## K4ZnAsP (R3m)
PET-OMAD-S (machine-learned potential) results
unit cell volume (hexagonal axes): 720.7 Å³
number of formula units Z: 3

## Ba3OTe2 (P-3m1)
PBEsol results
unit cell volume (Z = 1): 199.6 Å³